Compound; Symmetry; Functional; Result
tetragonal Hg₄S₃Se; P4̄m2; r2SCAN; "unit cell volume 217.1 Å³; number of atoms in the cell 8"
tetragonal Pt₈Ti; I4/mmm; PBE; "unit cell volume 278.6 Å³; number of formula units Z 2"
NiZrN2; Cmcm; r2SCAN; unit cell volume (Z = 4) 187.8 Å³
Mg5TeSe4; Immm; PBEsol; "conventional cell volume 426.8 Å³; number of formula units Z 2; volume per atom 21.34 Å³"